First-principles data

Ba3Mg2ZnCu6 (space group No. 12)
functional: TM
remark: doubtful: it includes the strain energy of another functional's geometry
mixing energy relative to BaMgCu2 and BaZnCu2 in the R-3m structure: 3.562 meV/atom